Simulation summary

Cd2Te3O8 (space group C2, #5) by AMSET without the carriers' screening of phonons (r2SCAN's bands fitted to HSE06's, with spin-orbit coupling) → mobility of electrons at 900 K by AMSET 1 cm²/(V s), peak power factor with electrons at 900 K by AMSET 0.9 μW/(cm K²), Seebeck coefficient with 10¹⁹ electrons per cm³ at 900 K by AMSET -459 μV/K, peak figure of merit with electrons at 900 K for an assumed lattice 0.08, mobility of electrons at 900 K by AMSET along the second-best axis 1 cm²/(V s), rate at which polar phonons scatter electrons in the pure crystal at 900 K 1301.0 per ps